[r²SCAN shifted to the HSE06 gap + SOC] BiNbO4 in C2/c: onset of direct absorption at 1 per μm = 3.30 eV, calculated onset above band gap = 0.18 eV, onset of direct absorption at 10 per μm = 3.49 eV, direct absorption at 589 nm = 0.00 per μm, efficiency of an ideal solar cell 0.5 μm thick by direct absorption = 2.1 %
[r²SCAN+rVV10] Cs2Te5 in Cmcm, T = 300 K: cubic forces at classical thermal displacements percent of harmonic = 25, four phonon percent of heat carrying phonons scattering = 11, tunnelling percent of conductivity = 19
[r2SCAN] CoRh3 in P63/mmc: colour CIELAB (L*) = 88, colour CIELAB (a*) = 2, colour CIELAB (b*) = 1, colour CIELAB (C*) = 2
[PBEsol] VPd in Pmma: lowest optical phonon at the zone centre (negative if imaginary) = 83.52 cm⁻¹
[HSE06] Rb2HfBr4I2 in C2/m, uniaxial strain ε = -1.2% along [010]: calculated smallest direct gap = 3.866 eV
[r²SCAN + SOC] IrAsS4 in C2/m, free holes (remark: The undoped crystal's own electrons and holes change the coefficient by 10 μV/K or more up to 10¹⁹ per cm³ at 600 K and up to 10²⁰ at 900 K, and the second set's often at heavier doping and lower temperature too. Those values, of which some even have their sign reversed, hang on the gap, and on giving electrons and holes the same relaxation time. r2SCAN usually makes a gap too narrow. HSE06 gives these bands a gap of 0.91 eV): highest power factor over relaxation time (300 K) = 30 ×10¹⁰ W/(m K² s), highest power factor over relaxation time (600 K) = 64 ×10¹⁰ W/(m K² s), highest power factor over relaxation time (900 K) = 85 ×10¹⁰ W/(m K² s)
[r2SCAN] Y2Fe3Ge4 in Cmce: field gradient Vzz (Y) = -2.34 ×10²¹ V/m², field gradient's asymmetry (Y) = 0.87
[PBE0] SrCaYAgSe4 in P2/m, +1.6% biaxial strain in the (001) plane, other dimensions held: calculated band gap = 2.62 eV
[HSE06] C12H16B2Mg in P21/c: calculated band gap = 4.11 eV
[AM05] La2HfO2 in I4/mmm: density of states within about 0.2 eV of the Fermi level = 1.412 states/eV per atom
[HSE06] In2Ga2SbAs3 in R3m (remark: doubtful: it includes the strain energy of another functional's geometry): formation energy = -0.34 eV/atom
[r2SCAN] La2Ni6ZnGe in C2/m: plasma frequency = 2.41 eV, rms Fermi velocity = 2.43 ×10⁵ m/s, resistivity times mean free path = 22.6 ×10⁻¹⁶ Ω m², lowest plasma frequency = 2.05 eV, highest plasma frequency = 2.69 eV, resistivity times mean free path along best axis = 19.2 ×10⁻¹⁶ Ω m²
[r2SCAN] Ga3Al3Sb2PAs3 in Cm: volume = 24.3 Å³/atom
[r²SCAN+rVV10] Cs2CeScSe4 in P-3m1: other spins edge below the valence band top = 1.52 eV, other spins edge above the conduction band bottom = 0.04 eV
[r²SCAN+rVV10] C8H16MnN6O8 in P21/c: electrons per atom (filled shells, N 2p) = 3.8, band centre from the valence band top (filled shells, N 2p) = -5.28 eV, electrons per atom (filled shells, H 1s) = 0.4, band centre from the valence band top (filled shells, H 1s) = -8.74 eV
[r2SCAN] Cu2Au2Bi in P4/mbm: formation energy = 0.08 eV/atom